{"formula": "tetragonal Sc₅MgGa₄", "sg": "P4/mmm, no. 123", "xc": "DFT (r2SCAN)", "V_zz(Mg) [×10²¹ V/m²]": 1.20, "EFG asymmetry parameter η at the Mg site": 0.00, "Mg quadrupolar coupling magnitude [MHz]": 5.76, "highest pure quadrupole resonance frequency of magnesium [MHz]": 1.73}
{"formula": "orthorhombic SrLa₃Ru", "sg": "Cmmm, no. 65", "xc": "DFT (r2SCAN)", "V_zz(Sr) [×10²¹ V/m²]": -1.10, "EFG asymmetry parameter η at the Sr site": 0.14, "Sr quadrupolar coupling magnitude [MHz]": 8.08, "highest pure quadrupole resonance frequency of strontium [MHz]": 1.34, "V_zz(Ru) [×10²¹ V/m²]": 1.16, "EFG asymmetry parameter η at the Ru site": 0.17}
{"formula": "PtGeTe", "sg": "Pmn21", "xc": "DFT (r2SCAN)", "V_zz(Ge) [×10²¹ V/m²]": 12.3, "EFG asymmetry parameter η at the Ge site": 0.33, "Ge quadrupolar coupling magnitude [MHz]": 58.3, "highest pure quadrupole resonance frequency of germanium [MHz]": 9.63, "V_zz(Te) [×10²¹ V/m²]": 12.3, "EFG asymmetry parameter η at the Te site": 0.92}
{"formula": "orthorhombic Sc₂RuB₆", "sg": "Pbam, no. 55", "xc": "DFT (r2SCAN)", "V_zz(Ru) [×10²¹ V/m²]": -2.46, "EFG asymmetry parameter η at the Ru site": 0.67, "Ru quadrupolar coupling magnitude [MHz]": 27.4, "highest pure quadrupole resonance frequency of ruthenium [MHz]": 7.64}
{"formula": "rhombohedral K₂Ca(SO₄)₂", "sg": "R3̄m, no. 166", "xc": "DFT (r2SCAN)", "V_zz(K) [×10²¹ V/m²]": -1.53, "EFG asymmetry parameter η at the K site": 0.00, "K quadrupolar coupling magnitude [MHz]": 2.22, "highest pure quadrupole resonance frequency of potassium [MHz]": 1.11, "V_zz(Ca) [×10²¹ V/m²]": -3.37, "EFG asymmetry parameter η at the Ca site": 0.00}
{"formula": "monoclinic Li₂AgI₃", "sg": "Cc, no. 9", "xc": "r2SCAN+rVV10", "V_zz(Ag) [×10²¹ V/m²]": 0.31, "EFG asymmetry parameter η at the Ag site": 0.22}
{"formula": "tetragonal Rb₂AlBr₅", "sg": "I4mm, no. 107", "xc": "r2SCAN+rVV10", "V_zz(Rb) [×10²¹ V/m²]": 1.34, "EFG asymmetry parameter η at the Rb site": 0.49, "Rb quadrupolar coupling magnitude [MHz]": 4.31, "highest pure quadrupole resonance frequency of rubidium [MHz]": 2.24, "V_zz(Al) [×10²¹ V/m²]": 0.69, "EFG asymmetry parameter η at the Al site": 0.00}
{"formula": "tetragonal LaFeNiP₂", "sg": "I4̄m2, no. 119", "xc": "DFT (r2SCAN)", "V_zz(Ni) [×10²¹ V/m²]": 0.09, "EFG asymmetry parameter η at the Ni site": 0.06, "Ni quadrupolar coupling magnitude [MHz]": 0.352, "highest pure quadrupole resonance frequency of nickel [MHz]": 0.176, "V_zz(P) [×10²¹ V/m²]": 1.73, "EFG asymmetry parameter η at the P site": 0.52}